Within r2SCAN meta-GGA, Ta$_{11}$O$_{2}$ (P1, no. 1) is found to have a distance to the convex hull of 67 meV/atom, a cohesive energy E$_{c}$ of 7.78 eV per atom, a DOS at E$_{F}$ of 0.60 per eV per atom, a band-structure Sommerfeld coefficient γ$_{band}$ of 18.5 mJ/(mol K²), a ρ of 16.05 g/cc and a formation enthalpy with spin-orbit coupling of -0.614 eV per atom. Within r2SCAN meta-GGA, TiPdCu (Pnma, no. 62) is found to have a distance to the convex hull of 0.0 meV/atom, a cohesive energy E$_{c}$ of 4.68 eV per atom, a DOS at E$_{F}$ of 0.44 per eV per atom, a band-structure Sommerfeld coefficient γ$_{band}$ of 3.09 mJ/(mol K²) and a ρ of 8.49 g/cc. Within r2SCAN meta-GGA, La$_{4}$CoGe (C2/c, no. 15) is found to have a distance to the convex hull of 80 meV/atom, a cohesive energy E$_{c}$ of 4.40 eV per atom, a DOS at E$_{F}$ of 0.65 per eV per atom, a band-structure Sommerfeld coefficient γ$_{band}$ of 9.18 mJ/(mol K²) and a ρ of 6.45 g/cc. Within r2SCAN meta-GGA, SrCuRuO$_{5}$ (C2/c, no. 15) is found to have a distance to the convex hull of 100 meV/atom, a cohesive energy E$_{c}$ of 4.75 eV per atom, a DOS at E$_{F}$ of 0.40 per eV per atom, a band-structure Sommerfeld coefficient γ$_{band}$ of 7.52 mJ/(mol K²) and a ρ of 5.47 g/cc. Hf2AgAu (P4mm) was studied in r2SCAN meta-GGA, where its distance to the convex hull equals 0.0 meV/atom, its cohesive energy E$_{c}$ equals 5.11 eV per atom, its DOS at E$_{F}$ equals 0.49 per eV per atom, its band-structure Sommerfeld coefficient γ$_{band}$ equals 4.56 mJ/(mol K²), its ρ equals 14.26 g/cc and its formation enthalpy with spin-orbit coupling equals -0.366 eV per atom. Ag6InBi (P-6m2) was studied in r2SCAN meta-GGA, where its distance to the convex hull equals 58 meV/atom, its cohesive energy E$_{c}$ equals 2.71 eV per atom, its DOS at E$_{F}$ equals 0.27 per eV per atom, its band-structure Sommerfeld coefficient γ$_{band}$ equals 5.12 mJ/(mol K²), its ρ equals 10.33 g/cc and its formation enthalpy with spin-orbit coupling equals 0.040 eV per atom. In$_{12}$Sn$_{2}$Bi$_{7}$ (P$\bar{6}$, no. 174) was studied in r2SCAN+rVV10, where its distance to the convex hull equals 104 meV/atom, its cohesive energy E$_{c}$ equals 2.61 eV per atom, its DOS at E$_{F}$ equals 0.45 per eV per atom, its band-structure Sommerfeld coefficient γ$_{band}$ equals 22.1 mJ/(mol K²), its ρ equals 8.44 g/cc and its formation enthalpy with spin-orbit coupling equals 0.074 eV per atom. Ba$_{6}$Tc$_{2}$ON$_{6}$ (R$\bar{3}$, no. 148) was studied in r2SCAN meta-GGA, where its distance to the convex hull equals 3 meV/atom, its cohesive energy E$_{c}$ equals 4.84 eV per atom, its DOS at E$_{F}$ equals 0.39 per eV per atom, its band-structure Sommerfeld coefficient γ$_{band}$ equals 13.7 mJ/(mol K²) and its ρ equals 5.65 g/cc. Within r2SCAN meta-GGA, Zr4Co3Ni (Pmm2) is found to have a distance to the convex hull of 78 meV/atom, a cohesive energy E$_{c}$ of 5.47 eV per atom, a DOS at E$_{F}$ of 0.77 per eV per atom, a band-structure Sommerfeld coefficient γ$_{band}$ of 14.48 mJ/(mol K²) and a ρ of 7.61 g/cc. Within r2SCAN meta-GGA, ScMgGe2 (P4/mmm) is found to have a distance to the convex hull of 150 meV/atom, a cohesive energy E$_{c}$ of 3.80 eV per atom, a DOS at E$_{F}$ of 0.48 per eV per atom, a band-structure Sommerfeld coefficient γ$_{band}$ of 4.56 mJ/(mol K²) and a ρ of 4.84 g/cc. Within r2SCAN meta-GGA, Cr$_{3}$B$_{2}$ (P4/mbm, no. 127) is found to have a distance to the convex hull of 34 meV/atom, a cohesive energy E$_{c}$ of 4.87 eV per atom, a DOS at E$_{F}$ of 0.66 per eV per atom, a band-structure Sommerfeld coefficient γ$_{band}$ of 7.75 mJ/(mol K²) and a ρ of 6.64 g/cc. In experiments on Cr3B2 (phase not stated), the density is 6.13 g/cm³ (pycnometry). NiPt6Zn (P4/mmm) was studied in r2SCAN meta-GGA, where its distance to the convex hull equals 12 meV/atom, its cohesive energy E$_{c}$ equals 5.25 eV per atom, its DOS at E$_{F}$ equals 1.10 per eV per atom, its band-structure Sommerfeld coefficient γ$_{band}$ equals 20.72 mJ/(mol K²), its ρ equals 18.49 g/cc and its formation enthalpy with spin-orbit coupling equals -0.210 eV per atom. τ-Sc$_{2}$Ni$_{21}$B$_{6}$ was studied in r2SCAN meta-GGA, where its distance to the convex hull equals 0.0 meV/atom, its cohesive energy E$_{c}$ equals 5.29 eV per atom, its DOS at E$_{F}$ equals 0.51 per eV per atom, its band-structure Sommerfeld coefficient γ$_{band}$ equals 35.1 mJ/(mol K²) and its ρ equals 8.04 g/cc. Within r2SCAN meta-GGA, B2 AuZn (Pm$\bar{3}$m, no. 221) is found to have a distance to the convex hull of 10 meV/atom, a cohesive energy E$_{c}$ of 2.67 eV per atom, a DOS at E$_{F}$ of 0.23 per eV per atom, a band-structure Sommerfeld coefficient γ$_{band}$ of 1.08 mJ/(mol K²), a ρ of 13.96 g/cc and a formation enthalpy with spin-orbit coupling of -0.229 eV per atom. As measured, AuZn (Pm-3m) has a formation enthalpy of -46.1 kJ/mol (298 K). Within r2SCAN meta-GGA, Ni5B16 (Pmma) is found to have a distance to the convex hull of 77 meV/atom, a cohesive energy E$_{c}$ of 5.87 eV per atom, a DOS at E$_{F}$ of 0.23 per eV per atom, a band-structure Sommerfeld coefficient γ$_{band}$ of 11.3 mJ/(mol K²) and a ρ of 5.03 g/cc. Tl$_{5}$Pb$_{3}$Br$_{12}$ (P$\bar{6}$2m, no. 189) was studied in r2SCAN+rVV10, where its distance to the convex hull equals 47 meV/atom, its cohesive energy E$_{c}$ equals 2.88 eV per atom, its DOS at E$_{F}$ equals 0.68 per eV per atom, its band-structure Sommerfeld coefficient γ$_{band}$ equals 32.2 mJ/(mol K²), its ρ equals 6.36 g/cc and its formation enthalpy with spin-orbit coupling equals -0.851 eV per atom. Within r2SCAN meta-GGA, PdZnIn (I4/mmm) is found to have a distance to the convex hull of 70 meV/atom, a cohesive energy E$_{c}$ of 3.06 eV per atom, a DOS at E$_{F}$ of 0.34 per eV per atom, a band-structure Sommerfeld coefficient γ$_{band}$ of 2.40 mJ/(mol K²) and a ρ of 9.05 g/cc. Within r2SCAN meta-GGA, Nb$_{3}$Zn (Pm$\bar{3}$m, no. 221) is found to have a distance to the convex hull of 104 meV/atom, a cohesive energy E$_{c}$ of 5.18 eV per atom, a DOS at E$_{F}$ of 1.34 per eV per atom, a band-structure Sommerfeld coefficient γ$_{band}$ of 12.60 mJ/(mol K²) and a ρ of 8.41 g/cc. ZrMnPd6 (P4/mmm) was studied in r2SCAN meta-GGA, where its distance to the convex hull equals 1 meV/atom, its cohesive energy E$_{c}$ equals 4.81 eV per atom, its DOS at E$_{F}$ equals 0.61 per eV per atom, its band-structure Sommerfeld coefficient γ$_{band}$ equals 11.44 mJ/(mol K²) and its ρ equals 10.53 g/cc. orthorhombic Ga$_{2}$ZnPdSr$_{2}$ (Ibam, orthorhombic) was studied in r2SCAN meta-GGA, where its distance to the convex hull equals 63 meV/atom, its cohesive energy E$_{c}$ equals 3.00 eV per atom, its DOS at E$_{F}$ equals 0.62 per eV per atom, its band-structure Sommerfeld coefficient γ$_{band}$ equals 8.76 mJ/(mol K²) and its ρ equals 5.51 g/cc. Ta$_{3}$C$_{2}$ (R$\bar{3}$m, no. 166) was studied in r2SCAN meta-GGA, where its distance to the convex hull equals 3 meV/atom, its cohesive energy E$_{c}$ equals 8.53 eV per atom, its DOS at E$_{F}$ equals 0.24 per eV per atom, its band-structure Sommerfeld coefficient γ$_{band}$ equals 2.90 mJ/(mol K²), its ρ equals 14.81 g/cc and its formation enthalpy with spin-orbit coupling equals -0.710 eV per atom. Within r2SCAN meta-GGA, Ca$_{2}$Pd$_{3}$Au$_{3}$ (Pmmm, no. 47) is found to have a distance to the convex hull of 8 meV/atom, a cohesive energy E$_{c}$ of 3.99 eV per atom, a DOS at E$_{F}$ of 0.16 per eV per atom, a band-structure Sommerfeld coefficient γ$_{band}$ of 3.04 mJ/(mol K²), a ρ of 11.46 g/cc and a formation enthalpy with spin-orbit coupling of -0.647 eV per atom. Y$_{3}$MgIn$_{2}$ (Cmmm, no. 65) was studied in r2SCAN meta-GGA, where its distance to the convex hull equals 26 meV/atom, its cohesive energy E$_{c}$ equals 3.64 eV per atom, its DOS at E$_{F}$ equals 0.60 per eV per atom, its band-structure Sommerfeld coefficient γ$_{band}$ equals 8.40 mJ/(mol K²) and its ρ equals 5.40 g/cc. Li2Au5Cd (I4/mmm) was studied in r2SCAN meta-GGA, where its distance to the convex hull equals 16 meV/atom, its cohesive energy E$_{c}$ equals 3.04 eV per atom, its DOS at E$_{F}$ equals 0.29 per eV per atom, its band-structure Sommerfeld coefficient γ$_{band}$ equals 5.44 mJ/(mol K²), its ρ equals 13.8 g/cc and its formation enthalpy with spin-orbit coupling equals -0.374 eV per atom. Within r2SCAN meta-GGA, LaMg9Ag3 (C2/m) is found to have a distance to the convex hull of 0.0 meV/atom, a cohesive energy E$_{c}$ of 2.32 eV per atom, a DOS at E$_{F}$ of 0.47 per eV per atom, a band-structure Sommerfeld coefficient γ$_{band}$ of 14.3 mJ/(mol K²) and a ρ of 3.99 g/cc. Within r2SCAN meta-GGA, Ca$_{2}$Rh$_{3}$PdSb$_{4}$ (P$\bar{4}$m2, no. 115) is found to have a distance to the convex hull of 62 meV/atom, a cohesive energy E$_{c}$ of 4.21 eV per atom, a DOS at E$_{F}$ of 0.51 per eV per atom, a band-structure Sommerfeld coefficient γ$_{band}$ of 12.0 mJ/(mol K²), a ρ of 7.54 g/cc and a formation enthalpy with spin-orbit coupling of -0.731 eV per atom. ZrCuAl$_{2}$ (R$\bar{3}$m, no. 166) was studied in r2SCAN meta-GGA, where its distance to the convex hull equals 0.0 meV/atom, its cohesive energy E$_{c}$ equals 4.71 eV per atom, its DOS at E$_{F}$ equals 0.25 per eV per atom, its band-structure Sommerfeld coefficient γ$_{band}$ equals 2.36 mJ/(mol K²) and its ρ equals 5.41 g/cc. Within r2SCAN meta-GGA, BaCu$_{6}$Al$_{12}$ (R$\bar{3}$m, no. 166) is found to have a distance to the convex hull of 86 meV/atom, a cohesive energy E$_{c}$ of 3.77 eV per atom, a DOS at E$_{F}$ of 0.27 per eV per atom, a band-structure Sommerfeld coefficient γ$_{band}$ of 12.0 mJ/(mol K²) and a ρ of 4.28 g/cc. Within r2SCAN meta-GGA, TiTaB (Cmcm) is found to have a distance to the convex hull of 73 meV/atom, a cohesive energy E$_{c}$ of 6.82 eV per atom, a DOS at E$_{F}$ of 0.91 per eV per atom, a band-structure Sommerfeld coefficient γ$_{band}$ of 6.42 mJ/(mol K²), a ρ of 10.11 g/cc and a formation enthalpy with spin-orbit coupling of -0.544 eV per atom. Mg4Au5Sn (P4/mmm) was studied in r2SCAN meta-GGA, where its distance to the convex hull equals 50 meV/atom, its cohesive energy E$_{c}$ equals 3.20 eV per atom, its DOS at E$_{F}$ equals 0.27 per eV per atom, its band-structure Sommerfeld coefficient γ$_{band}$ equals 6.3 mJ/(mol K²), its ρ equals 10.89 g/cc and its formation enthalpy with spin-orbit coupling equals -0.480 eV per atom. ScRh$_{6}$SiAs$_{3}$ (P$\bar{6}$m2, no. 187) was studied in r2SCAN meta-GGA, where its distance to the convex hull equals 0.0 meV/atom, its cohesive energy E$_{c}$ equals 5.35 eV per atom, its DOS at E$_{F}$ equals 0.50 per eV per atom, its band-structure Sommerfeld coefficient γ$_{band}$ equals 13.0 mJ/(mol K²) and its ρ equals 9.29 g/cc. Within r2SCAN meta-GGA, MgWB$_{4}$ (Immm, no. 71) is found to have a distance to the convex hull of 14 meV/atom, a cohesive energy E$_{c}$ of 6.03 eV per atom, a DOS at E$_{F}$ of 0.19 per eV per atom, a band-structure Sommerfeld coefficient γ$_{band}$ of 2.70 mJ/(mol K²), a ρ of 7.93 g/cc and a formation enthalpy with spin-orbit coupling of -0.283 eV per atom.